Calculated properties

## triclinic Cu4Ta5Ge4 (P-1), neutral N interstitial defect (N_i), 26-atom host supercell
PBEsol results
remark: doubtful: it relaxed to a cell whose proportions differ from the given one's by over 8%
electronic DOS in a window of about ±0.4 eV centered on the Fermi energy: 0.354 states/eV per atom

## MnNi2As (P4/mmm)
r2SCAN results
electronic DOS in a window of about ±0.4 eV centered on the Fermi energy: 0.581 states/eV per atom
spin polarization P close to the Fermi level: -20.73 %
largest on-site spin moment: 3.714 Bohr magnetons

## tetragonal Ga2AuCuTa8 (P422), superlattice with a 1 + 1 repeat
r2SCAN results
electronic DOS in a window of about ±0.4 eV centered on the Fermi energy: 0.605 states/eV per atom

## orthorhombic Rh5Hf3 (Pbam)
r²SCAN+rVV10 results
electronic DOS in a window of about ±0.4 eV centered on the Fermi energy: 0.448 states/eV per atom

## trigonal In3Pd2 (P-3m1)
vdW-DF results
remark: doubtful
electronic DOS in a window of about ±0.4 eV centered on the Fermi energy: 0.333 states/eV per atom

## monoclinic AlB5N3P3 (Cm)
r2SCAN results
electronic DOS in a window of about ±0.4 eV centered on the Fermi energy: 0.121 states/eV per atom

## tetragonal V4Ta5Hf3 (I4mm)
rVV10 results
electronic DOS in a window of about ±0.4 eV centered on the Fermi energy: 1.323 states/eV per atom

## orthorhombic SnCdZn6Ca8 (Cmmm)
vdW-DF2 results
electronic DOS in a window of about ±0.4 eV centered on the Fermi energy: 0.588 states/eV per atom

## trigonal TiWC2 (P31m)
PBEsol results
electronic DOS in a window of about ±0.4 eV centered on the Fermi energy: 0.462 states/eV per atom
Hill shear modulus: 83.77 GPa
Hill-averaged Young's modulus: 226.5 GPa
c11: 309.2 GPa
c12: 203.6 GPa
c13: 206.8 GPa

## orthorhombic GaAu3Sr2 (Pmm2), Zn on the Ga site (ZnGa), 1 in every 4 substituted
LDA results
electronic DOS in a window of about ±0.4 eV centered on the Fermi energy: 0.501 states/eV per atom

## orthorhombic Ag2V3TiZr6 (Cmmm)
PBEsol results
remark: doubtful
electronic DOS in a window of about ±0.4 eV centered on the Fermi energy: 1.238 states/eV per atom
spin polarization P close to the Fermi level: -2.57 %
largest on-site spin moment: 1.273 Bohr magnetons
E − E(I4mm ordering): 0.379 meV atom⁻¹

## triclinic Ga5Al3P4As4 (P-1)
HISS+SOC results
electronic DOS in a window of about ±0.4 eV centered on the Fermi energy: 0.246 states/eV per atom

## Ti3Ag5 (Amm2)
optB88-vdW results
electronic DOS in a window of about ±0.4 eV centered on the Fermi energy: 0.974 states/eV per atom
spin polarization P close to the Fermi level: 4.80 %
largest on-site spin moment: 1.096 Bohr magnetons

## Ta16CaPd15 (I4mm)
PBEsol results
electronic DOS in a window of about ±0.4 eV centered on the Fermi energy: 0.734 states/eV per atom

## trigonal AuPtAg4 (P-3m1), superlattice with a 1 + 1 repeat
HSE06 results
electronic DOS in a window of about ±0.4 eV centered on the Fermi energy: 0.250 states/eV per atom

## rhombohedral AlFe3Y2 (R-3m), neutral O interstitial defect (O_i), 24-atom host supercell
r2SCAN results
electronic DOS in a window of about ±0.4 eV centered on the Fermi energy: 0.880 states/eV per atom
spin polarization P close to the Fermi level: -39.85 %
net spin magnetic moment per cell: 22.3 Bohr magnetons
largest on-site spin moment: 2.639 Bohr magnetons